First-principles data

At the r2SCAN+SOC level, electrons in double perovskite barium indium niobate shows a Seebeck coefficient at 900 K (doping 1e+18 per cm³) of -850 μV/K, a Seebeck coefficient at 900 K (doping 1e+19 per cm³) of -651 μV/K, a Seebeck coefficient at 900 K (doping 1e+20 per cm³) of -453 μV/K and a Seebeck coefficient at 900 K (doping 1e+21 per cm³) of -256 μV/K.
At the r2SCAN+SOC level, electrons in Li4As2O7 (lithium pyroarsenate) in P-1, triclinic shows a Seebeck coefficient at 900 K (doping 1e+18 per cm³) of -577 μV/K, a Seebeck coefficient at 900 K (doping 1e+19 per cm³) of -379 μV/K, a Seebeck coefficient at 900 K (doping 1e+20 per cm³) of -192 μV/K and a Seebeck coefficient at 900 K (doping 1e+21 per cm³) of -53 μV/K.
According to HSE06+SOC, holes in Na4BeAlSi4O12Cl in I-4, tetragonal (remark: The holes are so heavy that they may hop rather than move in bands, which the calculation assumes) has a Seebeck coefficient at 900 K (doping 1e+18 per cm³) of 839 μV/K, a Seebeck coefficient at 900 K (doping 1e+19 per cm³) of 641 μV/K, a Seebeck coefficient at 900 K (doping 1e+20 per cm³) of 442 μV/K and a Seebeck coefficient at 900 K (doping 1e+21 per cm³) of 242 μV/K.
According to r2SCAN+SOC, holes in CaRu2As2 in I4/mmm (remark: The undoped crystal's own electrons and holes change the coefficient by 10 μV/K or more up to 10²¹ per cm³ at 300 K, up to 10²¹ at 600 K and up to 10²¹ at 900 K, and the second set's often at heavier doping and lower temperature too. Those values, of which some even have their sign reversed, hang on the overlap, and on giving electrons and holes the same relaxation time. r2SCAN can close a real gap. HSE06 gives these bands no gap) has a Seebeck coefficient at 900 K (doping 1e+18 per cm³) of -4 μV/K, a Seebeck coefficient at 900 K (doping 1e+19 per cm³) of -4 μV/K, a Seebeck coefficient at 900 K (doping 1e+20 per cm³) of -4 μV/K and a Seebeck coefficient at 900 K (doping 1e+21 per cm³) of -4 μV/K.
According to HSE06+SOC, holes in K2TiF6 (potassium hexafluorotitanate) in P-3m1, trigonal (remark: The holes are so heavy that they may hop rather than move in bands, which the calculation assumes) has a Seebeck coefficient at 900 K (doping 1e+18 per cm³) of 951 μV/K, a Seebeck coefficient at 900 K (doping 1e+19 per cm³) of 753 μV/K, a Seebeck coefficient at 900 K (doping 1e+20 per cm³) of 555 μV/K and a Seebeck coefficient at 900 K (doping 1e+21 per cm³) of 357 μV/K.
According to r2SCAN+SOC, electrons in BaAuAs in P6_3/mmc, hexagonal (remark: The undoped crystal's own electrons and holes change the coefficient by 10 μV/K or more up to 10²⁰ per cm³ at 300 K, up to 10²⁰ at 600 K and up to 10²⁰ at 900 K, and the second set's often at heavier doping and lower temperature too. Those values, of which some even have their sign reversed, hang on the overlap, and on giving electrons and holes the same relaxation time. r2SCAN can close a real gap) has a Seebeck coefficient at 900 K (doping 1e+18 per cm³) of -25 μV/K, a Seebeck coefficient at 900 K (doping 1e+19 per cm³) of -28 μV/K, a Seebeck coefficient at 900 K (doping 1e+20 per cm³) of -56 μV/K and a Seebeck coefficient at 900 K (doping 1e+21 per cm³) of -71 μV/K.
According to r2SCAN+SOC, electrons in Sr6Te3SeS2 in C2/m, monoclinic has a Seebeck coefficient at 900 K (doping 1e+18 per cm³) of -630 μV/K, a Seebeck coefficient at 900 K (doping 1e+19 per cm³) of -432 μV/K, a Seebeck coefficient at 900 K (doping 1e+20 per cm³) of -239 μV/K and a Seebeck coefficient at 900 K (doping 1e+21 per cm³) of -80 μV/K.
According to r2SCAN+SOC, holes in Na3AuO2 in P4_2/mnm, tetragonal (remark: The holes are so heavy that they may hop rather than move in bands, which the calculation assumes) has a Seebeck coefficient at 900 K (doping 1e+18 per cm³) of 819 μV/K, a Seebeck coefficient at 900 K (doping 1e+19 per cm³) of 620 μV/K, a Seebeck coefficient at 900 K (doping 1e+20 per cm³) of 422 μV/K and a Seebeck coefficient at 900 K (doping 1e+21 per cm³) of 224 μV/K.
At the r2SCAN+SOC level, electrons in CdZn7Se8 in F-43m, cubic shows a Seebeck coefficient at 900 K (doping 1e+18 per cm³) of -375 μV/K, a Seebeck coefficient at 900 K (doping 1e+19 per cm³) of -190 μV/K and a Seebeck coefficient at 900 K (doping 1e+20 per cm³) of -65 μV/K.
At the HSE06+SOC level, electrons in Al2CTe in I-42d, tetragonal shows a Seebeck coefficient at 900 K (doping 1e+18 per cm³) of -490 μV/K, a Seebeck coefficient at 900 K (doping 1e+19 per cm³) of -296 μV/K and a Seebeck coefficient at 900 K (doping 1e+20 per cm³) of -130 μV/K.
At the r2SCAN+SOC level, electrons in NaErS2 in R-3m, rhombohedral shows a Seebeck coefficient at 900 K (doping 1e+18 per cm³) of -681 μV/K, a Seebeck coefficient at 900 K (doping 1e+19 per cm³) of -483 μV/K, a Seebeck coefficient at 900 K (doping 1e+20 per cm³) of -288 μV/K and a Seebeck coefficient at 900 K (doping 1e+21 per cm³) of -119 μV/K.
At the r2SCAN+SOC level, holes in LaF3 (lanthanum fluoride) in Pmmn, orthorhombic shows a Seebeck coefficient at 900 K (doping 1e+18 per cm³) of 868 μV/K, a Seebeck coefficient at 900 K (doping 1e+19 per cm³) of 670 μV/K, a Seebeck coefficient at 900 K (doping 1e+20 per cm³) of 472 μV/K and a Seebeck coefficient at 900 K (doping 1e+21 per cm³) of 279 μV/K.
According to HSE06+SOC, holes in Cu2HgSiTe3S in Cm has a Seebeck coefficient at 900 K (doping 1e+18 per cm³) of 385 μV/K, a Seebeck coefficient at 900 K (doping 1e+19 per cm³) of 394 μV/K, a Seebeck coefficient at 900 K (doping 1e+20 per cm³) of 227 μV/K and a Seebeck coefficient at 900 K (doping 1e+21 per cm³) of 114 μV/K.
According to r2SCAN+SOC, electrons in SrAg2S2 in P-3m1 has a Seebeck coefficient at 900 K (doping 1e+18 per cm³) of -439 μV/K, a Seebeck coefficient at 900 K (doping 1e+19 per cm³) of -248 μV/K and a Seebeck coefficient at 900 K (doping 1e+20 per cm³) of -96 μV/K.
At the HSE06+SOC level, electrons in YMgCuP2 in P3m1, trigonal shows a Seebeck coefficient at 900 K (doping 1e+18 per cm³) of -220 μV/K, a Seebeck coefficient at 900 K (doping 1e+19 per cm³) of -470 μV/K, a Seebeck coefficient at 900 K (doping 1e+20 per cm³) of -291 μV/K and a Seebeck coefficient at 900 K (doping 1e+21 per cm³) of -133 μV/K.
At the HSE06+SOC level, holes in Li5Pt2H9 in I4/mcm, tetragonal shows a Seebeck coefficient at 900 K (doping 1e+18 per cm³) of 48 μV/K, a Seebeck coefficient at 900 K (doping 1e+19 per cm³) of 455 μV/K, a Seebeck coefficient at 900 K (doping 1e+20 per cm³) of 279 μV/K and a Seebeck coefficient at 900 K (doping 1e+21 per cm³) of 99 μV/K.
According to r2SCAN+SOC, holes in AgNO3 (silver nitrate) in R3c, rhombohedral has a Seebeck coefficient at 900 K (doping 1e+18 per cm³) of 877 μV/K, a Seebeck coefficient at 900 K (doping 1e+19 per cm³) of 679 μV/K, a Seebeck coefficient at 900 K (doping 1e+20 per cm³) of 480 μV/K and a Seebeck coefficient at 900 K (doping 1e+21 per cm³) of 282 μV/K.
According to HSE06+SOC, holes in KLiTe in P4/nmm has a Seebeck coefficient at 900 K (doping 1e+18 per cm³) of 687 μV/K, a Seebeck coefficient at 900 K (doping 1e+19 per cm³) of 489 μV/K, a Seebeck coefficient at 900 K (doping 1e+20 per cm³) of 295 μV/K and a Seebeck coefficient at 900 K (doping 1e+21 per cm³) of 135 μV/K.
According to r2SCAN+SOC, electrons in Sr2La2O5 in Cmce, orthorhombic has a Seebeck coefficient at 900 K (doping 1e+18 per cm³) of -689 μV/K, a Seebeck coefficient at 900 K (doping 1e+19 per cm³) of -491 μV/K, a Seebeck coefficient at 900 K (doping 1e+20 per cm³) of -294 μV/K and a Seebeck coefficient at 900 K (doping 1e+21 per cm³) of -107 μV/K.
According to HSE06+SOC, holes in In2AlSb3 in I-4m2, tetragonal has a Seebeck coefficient at 900 K (doping 1e+18 per cm³) of 499 μV/K, a Seebeck coefficient at 900 K (doping 1e+19 per cm³) of 371 μV/K, a Seebeck coefficient at 900 K (doping 1e+20 per cm³) of 192 μV/K and a Seebeck coefficient at 900 K (doping 1e+21 per cm³) of 70 μV/K.
According to HSE06+SOC, holes in Pb2(HF2)(PF6)F2 in P-1, triclinic has a Seebeck coefficient at 900 K (doping 1e+18 per cm³) of 779 μV/K, a Seebeck coefficient at 900 K (doping 1e+19 per cm³) of 581 μV/K, a Seebeck coefficient at 900 K (doping 1e+20 per cm³) of 383 μV/K and a Seebeck coefficient at 900 K (doping 1e+21 per cm³) of 186 μV/K.
According to r2SCAN+SOC, holes in AgHfVO5 in C2/c, monoclinic (remark: The holes are so heavy that they may hop rather than move in bands, which the calculation assumes) has a Seebeck coefficient at 900 K (doping 1e+18 per cm³) of 822 μV/K, a Seebeck coefficient at 900 K (doping 1e+19 per cm³) of 624 μV/K, a Seebeck coefficient at 900 K (doping 1e+20 per cm³) of 425 μV/K and a Seebeck coefficient at 900 K (doping 1e+21 per cm³) of 224 μV/K.
According to r2SCAN+SOC, holes in delta-strontium metasilicate has a Seebeck coefficient at 900 K (doping 1e+18 per cm³) of 748 μV/K, a Seebeck coefficient at 900 K (doping 1e+19 per cm³) of 550 μV/K, a Seebeck coefficient at 900 K (doping 1e+20 per cm³) of 351 μV/K and a Seebeck coefficient at 900 K (doping 1e+21 per cm³) of 146 μV/K.
According to r2SCAN+SOC, electrons in pyrite-type magnesium fluoride has a Seebeck coefficient at 900 K (doping 1e+18 per cm³) of -550 μV/K, a Seebeck coefficient at 900 K (doping 1e+19 per cm³) of -354 μV/K and a Seebeck coefficient at 900 K (doping 1e+20 per cm³) of -169 μV/K.